Simulation summary

| Crystal | Space group | Theory | Remark | Result |
|---|---|---|---|---|
| orthorhombic Cr₂ScYO₈ | F222, #22 | r2SCAN+U | - | hole effective mass along a 2.3 m_e; hole effective mass along the b axis 5.9 m_e; c-axis hole mass m_h,c 8.5 m_e |
| monoclinic Hf₆Sc₈ZnN₁₅(10-2) | C2/m, #12 | DFT (r2SCAN) | - | γ_surf 1.5 J/m² |
| rhombohedral InS | R3m, #160 | r2SCAN+rVV10 | - | upper limit of the phonon spectrum 279 cm^-1; highest long-wavelength LO phonon frequency ω_LO 278 cm^-1; phonon band center 144 cm^-1; θ_D (from mean phonon frequency) 276 K; largest frequency gap in the phonon band structure 0 cm^-1; ZPE 26.8 meV per atom |
| monoclinic La₆P₃TeS₂ | C2/m, #12 | r2SCAN+rVV10 | - | imaginary dielectric function ε_2 (interband only) at 3 eV 4.9; imaginary dielectric function ε_2 (interband only) at 5 eV 7.6 |
| tetragonal Ga₂GeTe | I-42d, #122 | DFT (r2SCAN) | - | formation energy -0.2 eV atom⁻¹ |
| AlNb2C2 | Immm | r2SCAN+SOC | - | density of states within about 0.2 eV of the Fermi energy 0.408 states/eV per atom |
| a-Si₀.₆₃Mg₀.₂₁B₀.₁₆O₀.₅₆N₀.₇₇ | - | DFT (r2SCAN) | a learned potential made the glass | ε(0) 8.053 |
| CsRa2Cr2F11 | I4/mmm | r2SCAN with spin–orbit coupling | - | orbital moment of Cr for c-axis magnetisation -0.025 Bohr magnetons; orbital moment μ_L of Cr for spins parallel to the a axis -0.025 Bohr magnetons |
| orthorhombic Ag₂SiSe₃ | Cmc2₁, #36 | DFT (r2SCAN) | - | shear modulus 13 GPa; E-modulus 36 GPa |
| cubic IrFe₁₅ | Pm-3m, #221 | DFT (r2SCAN) | - | volume 12 Å^3/atom |
| LaMgPt4 | F-43m | DFT (r2SCAN) | - | minimum Pt–Pt interatomic distance 2.68 Å; d_NN(La–Pt) 3.17 Å; d_NN(Mg–Pt) 3.17 Å |
| W2Ni6Ru | C2/m | DFT (r2SCAN) | - | mean Bader charge on tungsten atoms 0.78 e; mean Bader charge on nickel atoms -0.18 e; mean Bader charge on ruthenium atoms -0.46 e |
| Y4N2O3 | C2/m | DFT (r2SCAN) | - | volume 16 Å^3/atom |
| trigonal CrMgCsF₆ | P312, #149 | hybrid DFT (HSE06) | - | max abs(m) in Cr atomic spheres 2.44 Bohr magnetons |
| rhombohedral ordered AlP₀.₆Sb₀.₄ | R3m, #160 | DFT (r2SCAN) | - | theoretical E_g 0.5 eV |
| trigonal CoAs₂O₆ | P-31m, #162 | r2SCAN+U | - | shear modulus 86 GPa; E-modulus 221 GPa |